Calculated properties

Q: What does DFT (r2SCAN) give for the orthorhombic Cu2AuGa(010) surface (Pmmn, #59) (half a plane of AuGa termination above 2 Cu)?
A: The outer atoms move out from slab middle (Au) is -0.12 Å and the outer atoms move out from slab middle (Ga) is -0.14 Å.

Q: What does DFT (r2SCAN) give for orthorhombic BaCa2Ag4 (Immm, #71)?
A: The shear modulus is 16.2 GPa, the Young's modulus is 42.5 GPa, the Poisson ratio is 0.31, the density is 5.49 g/cm³, the hydrostatic bulk modulus is 36.8 GPa and the universal anisotropy index is 0.40.

Task: estimate the HSE06 with spin–orbit coupling result for holes in the valence band of rhombohedral La6UO12 (R-3, #148) (remark: The holes are so heavy that they may hop rather than move in bands, which the calculation assumes).
Answer: Seebeck coefficient at 900 K (doping 1e+18 per cm³) 852 μV/K, Seebeck coefficient at 900 K (doping 1e+19 per cm³) 653 μV/K, Seebeck coefficient at 900 K (doping 1e+20 per cm³) 455 μV/K and Seebeck coefficient at 900 K (doping 1e+21 per cm³) 253 μV/K

Task: estimate the DFT (r2SCAN) result for monoclinic Li3PaU2Se6 (C2/m, #12).
Answer: magnetic moment 0.00 μB/atom

Task: estimate the DFT (PBEsol) result for monoclinic SnGe2STe2 (Cm, #8).
Answer: volume 25.4 Å³/atom

Task: estimate the DFT (r2SCAN) result for the tetragonal BaMgZn2Al(001) surface (I-4m2, #119) (half a plane of Ba termination above Zn).
Answer: outer atoms move out from slab middle (Ba) -0.31 Å

Task: estimate the r²SCAN+rVV10 result for monoclinic ordered Sn3PSe1.5S0.5 (C2/m, #12).
Answer: mean interband ε2 from 800 to 2500 nm 13

Q: What does DFT (r2SCAN) give for the (100) surface of LaMnSbO (P4/nmm) (ending in LaMnSbO over LaMnSbO)?
A: The filled surface states above valence top is 0.40 eV and the tensile surface stress averaged over directions is -0.3 N/m.

Task: estimate the rev-vdW-DF2 result for As2SeOBr2 (Pm).
Answer: volume 24.2 Å³/atom

Task: estimate the SCAN0 result for AgInGa4S4Se4 (P-42m) (+1.5% shear strain between [110] and [001]).
Answer: computed smallest direct gap 2.498 eV

Q: What does r²SCAN+D3(BJ) give for tetragonal VSbO5 (P4/nmm, #129)?
A: The lowest optical phonon at the zone centre (negative if imaginary) is -97.12 cm⁻¹.

Task: estimate the r²SCAN+rVV10 result for W9S17 (C2/m).
Answer: shear modulus 39 GPa and Young's modulus 97 GPa